Calculated properties

When LiIrAl2 (space group Fm-3m) is calculated with r2SCAN meta-GGA, the unit cell volume is 216.2 Å³ and the number of formula units Z is 4. When A15 IrMo3 is calculated with PET-MAD-S 1.6 (machine-learned potential), the unit cell volume (8 atoms) is 122.3 Å³. We ran rVV10 on BaFe2Se3 (space group Pnma) and found that its unit cell volume is 589.0 Å³, its number of formula units Z is 4 and its volume per atom is 24.54 Å³. When GeNiPd (space group P4/nmm) is calculated with BEEF-vdW, the unit cell volume is 84.79 Å³ and the number of atoms in the cell is 6. We ran DFT (PBEsol) on AsIn4P2Sb (space group P3m1) and found that its unit cell volume (8 atoms) is 226.0 Å³. We ran DFT (PBEsol) on Bi3La3SeTe2Y3 (space group Cm) and found that its unit cell volume (Z = 2) is 734.8 Å³. We ran DFT (PBEsol) on CuNiS2 (space group R3m) and found that its unit cell volume (hexagonal axes, 12 atoms) is 175.3 Å³ and its volume per atom is 14.61 Å³. When InLa4Mg3 (space group R-3m) is calculated with r2SCAN meta-GGA, the unit cell volume (hexagonal axes, Z = 3) is 750.0 Å³. When BeCr6GeO12 (space group R3c) is calculated with r2SCAN+U, the unit cell volume (hexagonal axes) is 1134 Å³ and the number of formula units Z is 6. When AuTaZr2 (space group Ama2) is calculated with PET-MAD-S 1.6 (machine-learned potential), the unit cell volume (Z = 4) is 315.3 Å³. We ran BEEF-vdW on Ga3SbNAs3 (space group Amm2) and found that its unit cell volume (Z = 2) is 370.0 Å³ and its volume per atom is 23.13 Å³. When CN2Ni (space group Cmcm) is calculated with HSE06 hybrid DFT, the unit cell volume is 160.7 Å³, the number of formula units Z is 4 and the volume per atom is 10.04 Å³. We ran r2SCAN meta-GGA on AlO4P (space group Imm2) and found that its unit cell volume is 749.2 Å³ and its number of formula units Z is 6. We ran MACE-MPA-0 (machine-learned potential) on CErRh3 (space group Pm-3m) and found that its unit cell volume is 71.19 Å³ and its number of atoms in the cell is 5. When Co8Cu6FeRu (space group Fmmm) is calculated with SevenNet-0 (machine-learned potential), the unit cell volume is 741.0 Å³, the number of atoms in the cell is 64 and the volume per atom is 11.58 Å³. We ran r2SCAN meta-GGA on RuSi2P4 (space group P1) and found that its unit cell volume is 114.1 Å³, its number of atoms in the cell is 7 and its volume per atom is 16.30 Å³. When Tl2Ge4O9 (space group P63/m) is calculated with r2SCAN meta-GGA, the unit cell volume (Z = 2) is 422.1 Å³. We ran SevenNet-0+D3(BJ) (machine-learned potential) on LiSSeY (space group R3m) and found that its unit cell volume (hexagonal axes, Z = 3) is 249.9 Å³. We ran HSE06 hybrid DFT on β1-Mg3Nd and found that its unit cell volume (16 atoms) is 434.8 Å³. We ran SevenNet-l3i5 (machine-learned potential) on Ag2BaS4Sn (space group I222) and found that its unit cell volume (Z = 2) is 418.6 Å³ and its volume per atom is 26.16 Å³. When CuIr2Pt (space group Fm-3m) is calculated with PET-OMat-S (machine-learned potential), the unit cell volume (Z = 4) is 229.7 Å³ and the volume per atom is 14.36 Å³. When BaS6SnSr4 (space group C2/m) is calculated with r2SCAN meta-GGA, the unit cell volume (24 atoms) is 676.2 Å³. We ran rVV10 on C18H8N4S2 (space group C2/m) and found that its unit cell volume (64 atoms) is 674.1 Å³ and its volume per atom is 10.53 Å³. We ran DFT-LDA on MgTe (space group R-3m) and found that its unit cell volume (hexagonal axes) is 372.9 Å³, its number of formula units Z is 6 and its volume per atom is 31.08 Å³. When orthorhombic tridymite (SiO2) (space group C2221) is calculated with Tersoff (force field), the unit cell volume (Z = 8) is 377.0 Å³. When Ac5Ir2O12 (space group C2/m) is calculated with r2SCAN meta-GGA, the unit cell volume is 637.6 Å³, the number of formula units Z is 2 and the volume per atom is 16.78 Å³. When C6H12N3OP (space group R3m) is calculated with r2SCAN+rVV10, the unit cell volume (hexagonal axes, 69 atoms) is 529.6 Å³. When Mo3S10Ti2 (space group P3m1) is calculated with r2SCAN meta-GGA, the unit cell volume is 290.1 Å³ and the number of atoms in the cell is 15. When TlVO3 (space group Pbcm) is calculated with r2SCAN meta-GGA, the unit cell volume is 333.2 Å³, the number of atoms in the cell is 20 and the volume per atom is 16.66 Å³. We ran r2SCAN meta-GGA on Ba4Bi4MgZn (space group I222) and found that its unit cell volume (20 atoms) is 776.8 Å³. We ran r2SCAN+rVV10 on CuLiS3Si (space group Cc) and found that its unit cell volume is 432.5 Å³, its number of atoms in the cell is 24 and its volume per atom is 18.02 Å³. We ran r2SCAN+rVV10 on As2Br2Rb5 (space group Cmce) and found that its unit cell volume is 1342 Å³, its number of formula units Z is 4 and its volume per atom is 37.27 Å³.